First-principles data

Ca(001) on C-ended Ti3AlC(001) (antiperovskite structure) by r²SCAN+rVV10 -> ideal work of separation 1.64 J/m², W_adh (upper limit 2 × metal surface energy) 1.10 J/m², contact angle 0 deg, interfacial distance 2.31 angstrom
Cu (111) in contact with Ta2O5 (111) by r²SCAN+rVV10 (remark: this method failed a lab check: a work of adhesion's change between two substrates) -> ideal work of separation 0.90 J/m², W_adh (upper limit 2 × metal surface energy) 0.90 J/m², contact angle 121 deg
P-3m1 HfS2 (0001) on top of Pn-3m Cu2O (111) by r²SCAN+rVV10 -> ideal work of separation 0.661 J/m², shortest nearest-neighbor distance across the interface 2.25 angstrom, potential step due to the interface dipole 0.590 eV
Cmcm ScGe2 (010) on top of I4/mcm Cr5B3 (001) by r²SCAN+rVV10 -> ideal work of separation 5.45 J/m², shortest nearest-neighbor distance across the interface 2.42 angstrom, CPD 0.72 eV
P63/mmc Cr2AlC (0001) on top of I41/amd Zr9S2 (101) by r²SCAN+rVV10 -> ideal work of separation 3.92 J/m², shortest nearest-neighbor distance across the interface 2.47 angstrom, CPD 1.32 eV
P-3m1 Nd2O2S (01-11) on top of I41/amd TiO2 (112) by r²SCAN+rVV10 -> ideal work of separation 1.02 J/m², shortest nearest-neighbor distance across the interface 1.79 angstrom, potential step due to the interface dipole -1.35 eV
Im-3m Na (100) on top of I4/mmm WSi2 (001), lattice match 3 by r²SCAN+rVV10 -> ideal work of separation 1.54 J/m², shortest nearest-neighbor distance across the interface 3.02 angstrom, CPD -1.89 eV
R-3c Ga2O3 (01-12) on top of R-3c GaF3 (01-12) by r²SCAN+rVV10 -> ideal work of separation 1.50 J/m², shortest nearest-neighbor distance across the interface 1.84 angstrom, potential step due to the interface dipole -3.02 eV